DFT results

monoclinic C4H14F6N2O6P2U2 (#14)
functional: r²SCAN+rVV10 shifted to the HSE06 gap
static refractive index n(0): 1.62
ε∞: 2.61
refractive index at 589 nm: 1.63
long-wavelength birefringence: 0.038
optical birefringence at 589 nm: 0.040
Vd: 60

orthorhombic GdF3, at 600 K
functional: r²SCAN
phononic part of the thermal conductivity: 2.2 W m-1 K-1
κL (isotopically pure): 2.2 W m-1 K-1
lattice thermal conductivity at a grain size of 100 nm: 1.9 W m-1 K-1
phonon thermal diffusivity: 0.69 mm²/s
CV: 3.18 MJ/(m³ K)
heat-capacity-weighted relative anharmonic linewidth (% of phonon frequency): 6.3

film of Cu3TaS4(110) on YScO3(100)
functional: r²SCAN+rVV10
ideal work of separation (W_sep): 1.12 J/m2
minimum interfacial distance: 1.80 Å
interface dipole barrier: 0.0479 eV

YRh3B2 (P6/mmm), (0001) surface, ending in 3 Rh over YB2
functional: r²SCAN
E_vac − EF: 4.86 eV

cubic InCuAgHf (#216)
functional: r²SCAN
electron MFP at room temperature: 8.377 nm

orthorhombic Ag2IrSc3 (#65)
functional: r²SCAN
rigidity modulus: 37 GPa
Young modulus: 99 GPa

NiAs-type SnCu(11-22) surface, slab: large
functional: r²SCAN
adsorption energy E_ads of S at the r2SCAN level: -0.73 eV

cubic IrNi4Ti (#216)
functional: r²SCAN
real relative permittivity (n² − k²) at 633 nm: 0.08
ε″(633 nm): 37